Simulation summary

Calculations on AgBO$_2$ in I$\bar{4}$2d with r2SCAN shifted to the HSE06 gap yield a direct optical absorption onset E$_{onset}$ at 1 μm⁻¹ of 3.47 eV, a calculated onset–gap separation (E$_{onset}$ − E$_{gap}$) of 0.58 eV, a direct optical absorption onset E$_{onset}$ at 10 μm⁻¹ of 5.37 eV, a direct absorption coefficient at 589 nm of 0.00 per μm and an ideal PCE at 0.5 μm absorber thickness (direct transitions only) of 1.2 %. Calculations on Sr$_3$Pd$_4$As$_4$ in Pmmm with DFT (r2SCAN) yield a nearest-neighbour Pd–As distance of 2.45 Å, a nearest-neighbour Sr–Pd distance of 3.24 Å and a nearest-neighbour Sr–As distance of 3.26 Å. With DFT (r2SCAN), we obtain for ScNbN2 in P63/mmc a K/G of 1.37, a longitudinal elastic wave velocity (v$_l$) of 9.29 km/s, a shear wave velocity of 5.64 km/s, a Debye-averaged speed of sound of 6.24 km/s, a T$_{Debye}$ of 840 K and a glass limit of κ$_{lat}$ of 2.3 W/m-K. Calculations on TeSePtS$_6$ in Cm with r2SCAN+D3(BJ) yield a hole effective mass (harmonic mean over directions) of 0.781 m_e and a highest Γ-point phonon frequency of the simulation cell of 343.0 cm^-1. With r2SCANh, we obtain for LaIn$_8$Ga$_{16}$Al$_7$O$_{48}$ in C2 a volume per atom of 11.2 Å3/atom. Calculations on CdZn$_3$S$_4$ in P$\bar{4}$3m with DFT (r2SCAN) yield a largest linear electro-optic coefficient of 2.52 pm/V, a (n³r)_max of 32.2 pm/V, a maximum electro-optic figure of merit n³r/ε (ε along the field) of 3.66 pm/V and an index of refraction (n) of 2.338. With DFT (r2SCAN), we obtain for the TiB/InAs(100) metal-semiconductor junction an interface energy per unit area of 0.73 J/m^2. With DFT (r2SCAN), we obtain for Zr2TiNiPd3As4 in Pm a magnitude of the Ni quadrupole coupling constant of 2.20 MHz and a highest Ni NQR frequency of 1.24 MHz. With DFT (r2SCAN), we obtain for Hf$_5$CrSb$_2$ in I4/mcm a ratio of the two largest principal plasma energies (smaller/larger) of 0.49, a solar-weighted absorptance of a planar surface of 46 %, a luminous transmittance in daylight (10 nm film) of 27 %, a LSPR quality factor −ε′/ε″ (λ = 633 nm) of 0.00, a reflectivity R(λ = 633 nm) of 50 % and an absolute reflectance anisotropy between polarizations at 633 nm of 8 points. Calculations on BiNiIrO$_6$ in P4$_2$nm with r2SCAN+U yield a magnitude of the Ni quadrupole coupling constant of 3.93 MHz and a highest Ni NQR frequency of 1.98 MHz. With HSE12s, we obtain for SrMgBeN$_2$ in I4mm a calculated minimum direct band gap of 1.368 eV and a hole effective mass (harmonic mean over directions) of 0.691 m_e. With DFT (r2SCAN), we obtain for LaGa2Al in Cmcm an ε$_2$^inter(3 eV) of 14 and an ε$_2$^inter(5 eV) of 10. Calculations on Cd$_2$Sn$_3$O$_8$ in C2/m with DFT (LDA) yield an electron effective mass of 0.20 m_e. With DFT (r2SCAN), we obtain for YbMgNi4 in F-43m a zz component of the Yb electric-field-gradient tensor in its principal axis system of 0.00 ×10²¹ V/m², a zz component of the Mg electric-field-gradient tensor in its principal axis system of 0.00 ×10²¹ V/m², a zz component of the Ni electric-field-gradient tensor in its principal axis system of -1.78 ×10²¹ V/m², a η of the EFG at Ni of 0.00, a magnitude of the Ni quadrupole coupling constant of 6.95 MHz and a highest Ni NQR frequency of 3.48 MHz. Calculations on Cs$_2$MnCl$_5$ in I4mm with r2SCAN+U+rVV10 shifted to the HSE06 gap yield a calculated onset–gap separation (E$_{onset}$ − E$_{gap}$) of 0.32 eV, a direct optical absorption onset E$_{onset}$ at 10 μm⁻¹ of 2.33 eV, a direct absorption coefficient at 589 nm of 0.00 per μm and an ideal PCE at 0.5 μm absorber thickness (direct transitions only) of 13.0 %. With DFT (r2SCAN), we obtain for Sc$_2$Fe$_2$C$_3$ in C2/m a net magnetization of 0.00 μB/atom. With DFT (r2SCAN), we obtain for BaRhIrB$_2$ in I$\bar{4}$m2 an elastic tensor component C$_{11}$ of 264 GPa, an elastic tensor component C$_{12}$ of 99.2 GPa, an elastic tensor component C$_{13}$ of 37.5 GPa, an elastic tensor component C$_{33}$ of 132 GPa, an elastic tensor component C$_{44}$ of 29.7 GPa and an elastic tensor component C$_{66}$ of 136 GPa. With r2SCAN+D3(BJ), we obtain for BeZnSeTe in Pmm2 a volume per atom of 22.2 Å3/atom. Calculations on a nitrogen dopant on a selenium site in ScSbSe$_3$ in R3m (on the 3a site, fractional coordinates 0, 0, 0.38) with r2SCAN+rVV10 with HSE06 band edges yield an acceptor level (0/-1) above E$_v$ of 0.01 eV and an acceptor level (0/-1) below E$_c$ of 1.23 eV. Calculations on RbLa(NH2)4 in C2/c with DFT (r2SCAN) yield a zz component of the Rb electric-field-gradient tensor in its principal axis system of 3.90 ×10²¹ V/m², a η of the EFG at Rb of 0.10, a magnitude of the Rb quadrupole coupling constant of 12.6 MHz, a highest Rb NQR frequency of 6.30 MHz, a zz component of the La electric-field-gradient tensor in its principal axis system of -4.10 ×10²¹ V/m² and a η of the EFG at La of 0.99. When the interface of ZnTe with CdSe is measured, the valence band offset is 0.7 eV (ZnTe's edge is the higher, derived from conduction offset and gaps) and the conduction band offset is 1.35 eV (ZnTe's edge is the higher, film). With r2SCAN+rVV10 with HSE06 band edges, we obtain for the zinc-blende ZnTe(110)/cubic CdSe(110) interface a band offset VBM(ZnTe) − VBM(CdSe) of 0.82 eV and a band offset CBM(ZnTe) − CBM(CdSe) of 1.47 eV. Calculations on Ba$_5$CaMg$_4$ in P4/mmm with DFT (r2SCAN) yield a bulk modulus B$_0$ of 15 GPa. With r2SCAN+U, we obtain for TlIn2WF8 in C2/m a maximum sphere-projected spin moment of 0.92 μ_B. With DFT (r2SCAN), we obtain for Hf$_6$Zn$_5$In in Immm an ε$_2$^inter(3 eV) of 14 and an ε$_2$^inter(5 eV) of 7.2.